Simulation summary

[r2SCAN+rVV10] monoclinic Ba1 Mg1 Sn1 Te3 [P21/m]: electron density of states mass = 1.1 m_e, effective density of conduction states at 300 K = 2.7e+19 per cm³, distance to the next conduction band = 0.17 eV, hole mass = 0.57 m_e, hole density of states mass = 1.6 m_e, effective density of valence states at 300 K = 4.9e+19 per cm³
[HSE12+SOC] trigonal Cl6 Cs2 Zr1 [P-3m1], +0.5% uniaxial strain along [1-100] (remark: without LO-TO splitting): top optical phonon = 323 cm-1